First-principles data

- ordered YAs₀.₇₅P₀.₂₅ (Pm3̄m): LDA volume 22.7 Å³ per atom
- Ba₂ZnMoO₆ (P3̄m1): HSE06 magnetic moment 0.00 μB per atom